Calculated properties

At the r2SCAN+rVV10 level, beryllium selenate in I4̄, #82 (temperature: 300) shows a lattice thermal conductivity along c at 300 K by the Boltzmann equation in r2SCAN of 17.58 W/(m K).
In experiments on AlN (phase not stated), the thermal conductivity is 180 W/(m K) (ceramic, sintered with 8% Y2O3, yttrium aluminate second phase). According to r2SCAN meta-GGA, zinc-blende aluminum nitride (temperature: 300, grain: 2) has a lattice thermal conductivity along c at 300 K by the Boltzmann equation in r2SCAN of 312.70 W/(m K).